HgInSeBr [P3m1] / r²SCAN+rVV10 / nearest neighbours (In–Se) 2.63 Å / nearest neighbours (Hg–In) 2.65 Å / nearest neighbours (Hg–Br) 2.85 Å